Simulation summary

1. CuSSeY (P3m1): r2SCAN + SOC undoped Seebeck coefficient with scattering by density of states (900 K) 501 μV/K
2. AgSe3SrY (Cmcm): r2SCAN + SOC undoped Seebeck coefficient with scattering by density of states (900 K) -239 μV/K
3. AuGePr (P6_3mc): HSE06 hybrid DFT undoped Seebeck coefficient with scattering by density of states (300 K) 63 μV/K, undoped Seebeck coefficient with scattering by density of states (600 K) 112 μV/K, undoped Seebeck coefficient with scattering by density of states (900 K) 99 μV/K
4. Ag2HgS4Si (I-42m): r2SCAN + SOC (remark: The undoped crystal's own electrons and holes change the coefficient by 10 μV/K or more up to 10¹⁹ per cm³ at 900 K, and the second set's often at heavier doping and lower temperature too. Those values hang on the gap, and on giving electrons and holes the same relaxation time. r2SCAN usually makes a gap too narrow. HSE06 gives these bands a gap of 1.53 eV) undoped Seebeck coefficient with scattering by density of states (600 K) -652 μV/K, undoped Seebeck coefficient with scattering by density of states (900 K) -428 μV/K
5. AlC2Ta3 (P6_3/mmc): r2SCAN + SOC (remark: The undoped crystal's own electrons and holes change the coefficient by 10 μV/K or more up to 10²⁰ per cm³ at 300 K, up to 10²¹ at 600 K and up to 10²¹ at 900 K, and the second set's often at heavier doping and lower temperature too. Those values, of which some even have their sign reversed, hang on the overlap, and on giving electrons and holes the same relaxation time. r2SCAN can close a real gap. HSE06 gives these bands no gap) undoped Seebeck coefficient with scattering by density of states (600 K) -3 μV/K